Computed values

DFT (r2SCAN) run on Hf2CoSrN4 [Cmcm, No. 63] finished: energy above hull = 0.0 meV/atom, cohesive energy = 6.18 eV/atom, density = 9.13 g/cm³, formation energy with spin-orbit coupling = -1.381 eV/atom
DFT (r2SCAN) run on SrLaCu2Si2 [P-3m1] finished: electrons per atom (filled shells, La 5d) = 2.1, band centre from the Fermi level (filled shells, La 5d) = -2.39 eV, electrons per atom (filled shells, La 4f) = 0.2, band centre from the Fermi level (filled shells, La 4f) = -1.43 eV, electrons per atom (filled shells, Cu 3d) = 9.7, band centre from the Fermi level (filled shells, Cu 3d) = -3.11 eV
DFT (r2SCAN) run on Ga3Ru2Ca [P6/mmm, No. 191] finished: field gradient Vzz (Ca) = 7.24 ×10²¹ V/m², field gradient's asymmetry (Ca) = 0.00, quadrupole coupling size (Ca) = 7.14 MHz, highest NQR line (Ca) = 1.53 MHz, field gradient Vzz (Ru) = -1.37 ×10²¹ V/m², field gradient's asymmetry (Ru) = 0.00
r2SCAN+rVV10 run on MoTeS [R3m, No. 160] finished: layer thickness between outermost nuclei = 3.35 Å, layer strain when freed = 0.0 %, layer spacing in the crystal = 6.60 Å, shortest contact between layers = 3.77 Å
DFT (r2SCAN) run on GaIr4Sr2Si3 [P-4m2, No. 115] finished: bulk modulus = 149 GPa
DFT (r2SCAN) run on Ca2AuN [R-3m] finished: elastic constant (C11) = 110 GPa, elastic constant (C12) = 36.0 GPa, elastic constant (C13) = 37.6 GPa, elastic constant (C33) = 108 GPa, elastic constant (C44) = 32.7 GPa, elastic constant (C14) = 10.0 GPa
DFT (r2SCAN) run on CaGe(PO4)2 [C2/m] finished: electrons per atom (filled shells, O 2p) = 5.1, band centre from the valence band top (filled shells, O 2p) = -3.05 eV
DFT (r2SCAN) run on Al2AuSc3 [P4/mmm, No. 123] finished: shear modulus = 40.1 GPa, Young's modulus = 105 GPa, Poisson ratio = 0.31, density = 5.52 g/cm³, hydrostatic bulk modulus = 90.6 GPa, universal anisotropy index = 3.4